Computed values

Q: What does r2SCAN meta-GGA give for K2NaAlF6 in Fm-3m?
A: The root-mean-square displacement of K along one axis at 0 K is 0.060 angstrom, the root-mean-square displacement of Na along one axis at 0 K is 0.058 angstrom, the root-mean-square displacement of Al along one axis at 0 K is 0.045 angstrom and the root-mean-square displacement of F along one axis at 0 K is 0.067 angstrom.

Task: estimate the r2SCAN meta-GGA result for UCo2P2 in P4/nmm.
Answer: root-mean-square displacement of U along one axis at 0 K 0.027 angstrom, root-mean-square displacement of Co along one axis at 0 K 0.038 angstrom and root-mean-square displacement of P along one axis at 0 K 0.044 angstrom

Task: estimate the r2SCAN meta-GGA result for As2Na2OTi2 in I4/mmm.
Answer: root-mean-square displacement of Na along one axis at 0 K 0.070 angstrom, root-mean-square displacement of Ti along one axis at 0 K 0.045 angstrom, root-mean-square displacement of As along one axis at 0 K 0.041 angstrom and root-mean-square displacement of O along one axis at 0 K 0.057 angstrom

Task: estimate the r2SCAN meta-GGA result for Ag2CaF8 in P4/mcc.
Answer: root-mean-square displacement of Ag along one axis at 0 K 0.041 angstrom, root-mean-square displacement of Ca along one axis at 0 K 0.050 angstrom and root-mean-square displacement of F along one axis at 0 K 0.072 angstrom